Calculated properties

DFT-r2SCAN run on InCuAl2O4 (P-6m2, hexagonal) finished: volume of the conventional unit cell = 86.60 Å³, number of atoms in the cell = 8
DFT-PBE run on NaLiSiH6 (F-43m) finished: unit cell volume = 349.6 Å³, number of atoms in the cell = 36
DFT-r2SCAN run on Ba2PdIn7 (P-4m2, tetragonal) finished: unit cell volume (10 atoms) = 287.2 Å³, volume per atom = 28.72 Å³
DFT-r2SCAN run on SrMgSe4 (I222, orthorhombic) finished: volume of the conventional unit cell (12 atoms) = 312.6 Å³, volume per atom = 26.05 Å³
rev-vdW-DF2 run on AlBN2 (Amm2) finished: unit cell volume = 85.16 Å³, number of atoms in the cell = 8
r²SCAN+U run on HgMnTeO6 (P312, trigonal) finished: unit cell volume (Z = 1) = 111.0 Å³
PET-OMat-S (machine-learned potential) run on WNi2Si3 (R3m, rhombohedral) finished: unit cell volume (hexagonal axes, 18 atoms) = 251.0 Å³
DFT-r2SCAN run on SrThN2 (R-3m, rhombohedral) finished: cell volume V (hexagonal axes, Z = 3) = 219.5 Å³, volume per atom = 18.29 Å³
HISS+SOC run on In3SbSeS (Cmcm) finished: unit cell volume (Z = 4) = 599.7 Å³, volume per atom = 24.99 Å³
PET-OMat-S (machine-learned potential) run on Zr2Ti2Si3 (C2/m, monoclinic) finished: cell volume V (14 atoms) = 238.2 Å³
DFT-PBEsol run on Ca2ScCu9 (C2/m, monoclinic) finished: volume of the unit cell = 357.2 Å³, number of formula units Z = 2, volume per atom = 14.89 Å³
DFT-r2SCAN run on CsPbSb (P3m1, trigonal) finished: volume of the unit cell = 130.3 Å³, number of atoms in the cell = 3, volume per atom = 43.43 Å³
r²SCAN+rVV10 run on HfTe3 (Cmcm, orthorhombic) finished: conventional cell volume (16 atoms) = 473.1 Å³
DFT-r2SCAN run on Ca5VO6 (C2/m, monoclinic) (remark: not the ground state) finished: unit cell volume = 312.2 Å³, number of formula units Z = 2, volume per atom = 13.01 Å³
DFT-r2SCAN run on Mo4ZnB4 (P-4m2, tetragonal) finished: unit cell volume (18 atoms) = 193.0 Å³, volume per atom = 10.72 Å³
rVV10 run on OsOCl2 (Immm, orthorhombic) finished: unit cell volume (8 atoms) = 149.8 Å³